Computed values

K2CdSnS4 (C2); PET-OMAD-S+D3(BJ) (machine-learned potential); conventional cell volume 413.9 Å³; number of atoms in the cell 16
BaGe3Se6 (P1); r2SCAN+rVV10; conventional cell volume 279.1 Å³; number of atoms in the cell 10; volume per atom 27.91 Å³
rubidium hexafluorotantalate (R-3); r2SCAN meta-GGA; conventional cell volume (hexagonal axes) 389.3 Å³; number of atoms in the cell 24
CaAuGa5 (P4/mmm); r2SCAN meta-GGA; conventional cell volume (7 atoms) 135.9 Å³
Cs2Sc2SO3 (R-3m); PW91; conventional cell volume (hexagonal axes) 664.1 Å³; number of atoms in the cell 24; volume per atom 27.67 Å³
Sr2Cu3Al6 (P-62m); PET-MAD-S 1.6 (machine-learned potential); conventional cell volume (11 atoms) 219.2 Å³
ScNiCuIn (F-43m); r2SCAN meta-GGA; conventional cell volume 249.3 Å³; number of formula units Z 4
TaRuRh2 (Cmcm); HSEsol; conventional cell volume 223.6 Å³; number of formula units Z 4
ZrTe3 (P21/m); r2SCAN+rVV10; conventional cell volume (Z = 2) 237.1 Å³
In7P6Sb (R3m); DFT (PBEsol); conventional cell volume (hexagonal axes, Z = 3) 1117 Å³
LiMg (P-6m2); SevenNet-l3i5 (machine-learned potential); conventional cell volume 42.39 Å³; number of atoms in the cell 2
RhTa5O14 (P2/c); r2SCAN+rVV10; conventional cell volume 465.6 Å³; number of formula units Z 2
Ca2Hg2CTe (P-6); PET-OMat-S (machine-learned potential); conventional cell volume 440.5 Å³; number of atoms in the cell 18; volume per atom 24.47 Å³
Al2GaP2As (Imm2); MS2; conventional cell volume 255.9 Å³; number of formula units Z 2
ZrVGe (P4/nmm); OFR2; conventional cell volume (Z = 2) 99.57 Å³; volume per atom 16.59 Å³
LaBi2O4Cl (P4/mmm); r2SCAN+rVV10; conventional cell volume (8 atoms) 140.4 Å³